Computed values

Calculations on ScSbNi2O6 (R3) with DFT (r2SCAN) (remark: not the ground state) yield a volume of the conventional unit cell (hexagonal axes) of 324.5 Å³ and a number of atoms in the cell of 30. With PET-OMat-S (machine-learned potential), we obtain for cobalt silver indium antimonide (CoAgInSb) (Pmn21) a volume of the conventional unit cell of 162.1 Å³ and a number of formula units Z of 2. With MACE-MPA-0 (machine-learned potential), we obtain for SiSn (Pmma) a volume of the conventional unit cell of 108.9 Å³ and a number of formula units Z of 2. Calculations on K8Nb4O24Os3Ta (P4/mmm) with DFT (r2SCAN) yield a volume of the conventional unit cell of 495.6 Å³ and a number of atoms in the cell of 40. Calculations on Tl2PbGeI6 (R3) with DFT (r2SCAN) yield a volume of the conventional unit cell (hexagonal axes) of 1320 Å³ and a number of atoms in the cell of 30. Calculations on lead zirconium titanium oxide (Pb8ZrTi7O24) (Pm-3m) with hybrid DFT (HSE06) yield a volume of the conventional unit cell of 494.0 Å³ and a number of formula units Z of 1. With DFT (LDA), we obtain for hexagonal tungsten(VI) oxide (P6/mmm) a volume of the conventional unit cell (Z = 3) of 178.6 Å³. With r2SCAN+rVV10, we obtain for Cs2NbTeS2 (C2/m) a volume of the conventional unit cell of 921.6 Å³ and a number of formula units Z of 4. Calculations on hafnium tin sulfide (HfSn2S6) (R-3) with optB86b-vdW yield a volume of the conventional unit cell (hexagonal axes) of 621.4 Å³, a number of formula units Z of 3 and a volume per atom of 23.01 Å³. With DFT (r2SCAN), we obtain for La5YAu4Li2 (I4mm) a volume of the conventional unit cell of 656.5 Å³ and a number of formula units Z of 2. With DFT (PBEsol), we obtain for rock-salt KBr (Fm-3m) a volume of the conventional unit cell (8 atoms) of 280.7 Å³. Calculations on LaPdPt2Ga2 intermetallic (P-3m1) with DFT (r2SCAN) yield a volume of the conventional unit cell of 112.6 Å³ and a number of formula units Z of 1. Calculations on LiAgZn2 intermetallic (Fm-3m) with MACE-MPA-0 (machine-learned potential) yield a volume of the conventional unit cell (16 atoms) of 245.1 Å³. Calculations on NiPdSn8 (C222) with vdW-DF-cx yield a volume of the conventional unit cell of 474.0 Å³, a number of atoms in the cell of 20 and a volume per atom of 23.70 Å³. With GFN1-xTB (tight binding), we obtain for C4GeSi5 (Cm) (remark: doubtful: it relaxed to a cell whose proportions differ from the given one's by over 8%) a volume of the conventional unit cell of 276.9 Å³, a number of formula units Z of 2 and a volume per atom of 13.85 Å³. With Stillinger-Weber (force field), we obtain for cadmium mercury zinc selenide (CdHgZnSe3) (P3m1) a volume of the conventional unit cell (Z = 1) of 156.2 Å³. Calculations on Ga2SSe2 (P-3m1) with rev-vdW-DF2 yield a volume of the conventional unit cell of 107.0 Å³ and a number of formula units Z of 1. With DFT (r2SCAN), we obtain for CuGaAl4 intermetallic (I41/amd) a volume of the conventional unit cell of 409.0 Å³, a number of formula units Z of 4 and a volume per atom of 17.04 Å³. With DFT (r2SCAN), we obtain for lithium cerium nitride (Li2CeN2) (P-3m1) a volume of the conventional unit cell (5 atoms) of 60.20 Å³. With DFT (r2SCAN), we obtain for Sc3NiCu2Zn3 intermetallic (P-62m) a volume of the conventional unit cell of 142.9 Å³ and a number of atoms in the cell of 9. Calculations on lanthanum oxide (LaO2) (Fm-3m) with MACE-MPA-0 (machine-learned potential) yield a volume of the conventional unit cell (Z = 4) of 195.5 Å³ and a volume per atom of 16.29 Å³. With DFT (r2SCAN), we obtain for LuS4SiTl (P212121) a volume of the conventional unit cell of 685.4 Å³, a number of atoms in the cell of 28 and a volume per atom of 24.48 Å³. Calculations on SrIr4Ge6 (I-42m) with DFT (r2SCAN) yield a volume of the conventional unit cell of 398.6 Å³ and a number of formula units Z of 2. Calculations on rock-salt hafnium mononitride (Fm-3m) with MACE-MPA-0 (machine-learned potential) yield a volume of the conventional unit cell of 93.18 Å³ and a number of formula units Z of 4.